First-principles data

IrSi2 (Fm-3m, No. 225) by rSCAN → unit cell volume (12 atoms) 183.6 Å³
As2Ba3Cd3H3Sb (R3, No. 146) by PBEsol+D3(BJ) → volume of the conventional unit cell (hexagonal axes, 36 atoms) 787.1 Å³
BNi3 (Pnma, No. 62) by DFT-PBEsol → conventional cell volume (16 atoms) 145.6 Å³
SbTa3 (Pm-3n, No. 223) by DFT-PBE → cell volume V (8 atoms) 148.8 Å³
tetragonal BiBrO (P4/nmm, No. 129) by DFT-PBEsol → volume of the conventional unit cell (6 atoms) 126.7 Å³
Ag3Al2Cu (P3m1, No. 156) by DFT-r2SCAN → volume of the conventional unit cell (Z = 1) 95.29 Å³, volume per atom 15.88 Å³
SbV6Zn (Pm-3, No. 200) by DFT-PBEsol → cell volume V (Z = 1) 110.6 Å³, volume per atom 13.83 Å³
BGaInP3 (P3m1, No. 156) by DFT-HSE06 → unit cell volume (Z = 1) 113.8 Å³
Rb2Cu2TiS4 (P42/mcm) by revPBE → cell volume (18 atoms) 449.1 Å³
NaNbO3 (R3m) by DFT-r2SCAN → conventional cell volume (hexagonal axes, Z = 3) 186.8 Å³
InS (Pnnm, No. 58) by vdW-DF3-opt1 (remark: doubtful: it relaxed to a cell whose proportions differ from the given one's by over 8%) → unit cell volume (Z = 4) 186.5 Å³
InAlAs2 (P3m1) by DFT-PBEsol → unit cell volume 101.8 Å³, number of formula units Z 1